First-principles data

- α-magnesium silver antimonide: HSE06 computed smallest direct gap 0.75 eV
- C30H36S4 (P-1): HSE06 computed smallest direct gap 2.22 eV, computed E_gap with SO coupling 2.19 eV
- AcTeI (Pmmn): HSE06 computed smallest direct gap 2.82 eV, computed E_gap with SO coupling 2.61 eV, computed minimum vertical band gap in the presence of SOC 2.61 eV
- NaTm(SeO4)2 (P-1): HSE06 (remark: 4f levels left out) computed smallest direct gap 5.63 eV
- NiBrCl (Pmn21): HSE06 computed smallest direct gap 3.60 eV
- TlAlGeO4 (Pna21): HSE06 computed smallest direct gap 5.17 eV, mass per unit volume 5.38 g/cm^3
- AlSiCN (Pmm2): HSE06 computed smallest direct gap 1.99 eV
- Ag3BiCl7 (Cm): HSE06 computed smallest direct gap 0.89 eV, computed E_gap with SO coupling 0.87 eV
- CaGdAl3O7 (P21): HSE06 computed smallest direct gap 6.07 eV
- K3Cu3P2 (R-3m): HSE06 computed smallest direct gap 2.09 eV
- PrAsO4 (I41/a): HSE06 (remark: 4f levels left out) computed smallest direct gap 6.22 eV
- SrCa2LaMnFeNb2O12 (Cc): r2SCANh computed smallest direct gap 1.59 eV, mass per unit volume 5.28 g/cm^3, decomposition energy ΔE_d (compound minus competing phases) 40 meV/atom